At the DFT (r2SCAN) level, Ti2SiC (R-3m) shows an atomic volume of 13 Å³/atom.
At the DFT (r2SCAN) level, cubic dysprosium(III) oxide shows a highest polar LO phonon frequency of 606 cm⁻¹.
At the DFT (r2SCAN) level, SrY2F8 (C2/m) shows a rigidity modulus of 40 GPa and an elastic modulus of 103 GPa.
At the DFT (r2SCAN) level, GaHf$_3$SiZr (C2, #5) shows an enthalpy of formation of -0.6 eV atom⁻¹.
At the DFT (r2SCAN) level, Bi$_3$Pd$_{12}$Pt (P4/mmm, #123) shows an average Bader volume of Pd of 16.1 Å3, an average Bader volume of Pt of 17.8 Å3 and an average Bader volume of Bi of 18.5 Å3.
At the DFT (r2SCAN) level, CaYPd2Al4 (Amm2) shows a worst-axis resistivity scaling figure of merit ρ$_0$ × λ of 19.2 ×10⁻¹⁶ Ω m².
At the r2SCAN+rVV10 level, Y substituting for Bi in rhombohedral BiFeO3 (R3c) (1 in 8) shows a calculated widest gap in the density of states around E$_F$ of 1.868 eV and a calculated gap between the highest occupied and lowest unoccupied levels of 1.868 eV.
According to DFT (r2SCAN), the (211) surface of Re2Be (I4/mcm) has a workfunction of 4.9 eV.
At the r2SCAN + SOC level, VCoRhGa (F-43m) shows a local orbital moment on V for spin quantisation along the a axis of 0.003 Bohr magnetons, a local orbital moment on Co for spin quantisation along the a axis of 0.037 Bohr magnetons and a local orbital moment on Rh for spin quantisation along the a axis of -0.007 Bohr magnetons.
According to DFT (r2SCAN), CoNiSi$_4$Y$_2$ (Amm2, #38) has an average Bader volume of Y of 14.6 Å3, an average Bader volume of Co of 15.0 Å3, an average Bader volume of Ni of 15.1 Å3 and an average Bader volume of Si of 17.4 Å3.
According to r2SCAN+U, Sr4FeOsO8 (Cmmm) has an atomic volume of 14 Å³/atom.
At the r2SCAN + SOC level, conduction electrons in GeIn$_2$MgN$_4$ (I$\bar{4}$2m, #121) shows a maximum power factor per unit relaxation time (PF/τ) at 300 K of 1.5 ×10¹⁰ W/(m K² s), a maximum power factor per unit relaxation time (PF/τ) at 600 K of 4.1 ×10¹⁰ W/(m K² s) and a maximum power factor per unit relaxation time (PF/τ) at 900 K of 7.5 ×10¹⁰ W/(m K² s).